First-principles data

- stannite Cu2CdGeS4: PBEsol orientationally averaged effective hole mass (harmonic average) 0.211 m_0